Computed values

NiHoSb2 (P4/nmm, #129)
functional: r2SCAN
mass that the first step takes up as O2: 3.4 %

CuAu3S2 (C2/c)
functional: r2SCAN
mass that the first step takes up as O2: 8.9 %

Sb2Te3 (C2/m, #12)
functional: r2SCAN+D4
mass that the first step takes up as O2: 7.7 %

CdAs2P2 (P21/c, #14)
functional: r2SCAN
mass that the first step takes up as O2: 11.5 %

Zn2P2S6 (C2/m, #12)
functional: r2SCAN
mass that the first step takes up as O2: 2.9 %